Computed values

crystal & symmetry & case & functional & remark & result & experiment \\
\hline
IrGe & P2$_{1}$3 & - & HISS & - & density of states within about 0.2 eV of the Fermi level 0.084 states/eV per atom; shear modulus (Hill average) 66.89 GPa; Young's modulus (Hill average) 184.6 GPa; elastic constant C11 348.1 GPa; elastic constant C12 209.6 GPa; elastic constant C44 65.38 GPa & - \\
GeTe2 & I4/mcm & - & r2SCAN+SOC & - & calculated band gap 0.0 eV & GeTe2 (phase not stated): optical gap = 0.7 eV (film, crystallised by annealing at 200 C, 100 nm thick, Tauc plot) \\
TiVW & Imma & - & r2SCAN meta-GGA & - & field gradient Vzz (Ti) -0.26 ×10²¹ V/m²; field gradient's asymmetry (Ti) 0.19; quadrupole coupling size (Ti) 1.54 MHz; highest NQR line (Ti) 0.329 MHz; field gradient Vzz (V) -1.42 ×10²¹ V/m²; field gradient's asymmetry (V) 0.89 & - \\
KInH & R-3m & - & r2SCAN+rVV10 & - & states at the Fermi level per eV per atom of its element (In 5s) 0.001; states at the Fermi level per eV per atom of its element (In 5p) 0.035; states at the Fermi level per eV per atom of its element (H 1s) 0.00 & - \\
La$_{4}$Ga$_{2}$O$_{9}$ & P2$_{1}$/c & electron transport & HSE06 hybrid DFT & - & highest power factor over relaxation time (300 K) 2.8 ×10¹⁰ W/(m K² s); highest power factor over relaxation time (600 K) 8.3 ×10¹⁰ W/(m K² s); highest power factor over relaxation time (900 K) 13 ×10¹⁰ W/(m K² s) & - \\
CoZn$_{6}$ & Cmmm & - & r2SCAN meta-GGA & - & states at the Fermi level per eV per atom of its element (Co 3d) 0.88; states at the Fermi level per eV per atom of its element (Zn 3d) 0.007 & - \\
a-TaAlO$_{x}$ (Ta:Al = 75:25) & - & - & r2SCAN+rVV10 & a learned potential made the glass & Cahill-Pohl minimum thermal conductivity at 300 K 0.82 W/(m K); Cahill-Pohl minimum thermal conductivity at high temperature 0.89 W/(m K); longitudinal speed of sound 4.36 km/s; transverse speed of sound 2.37 km/s & - \\
Ag$_{2}$CdSe$_{4}$ & I4$_{1}$/a & at 8 GPa & MACE-MPA-0 (machine-learned potential) & - & lowest optical phonon at the zone centre (negative if imaginary) -26.34 cm⁻¹ & - \\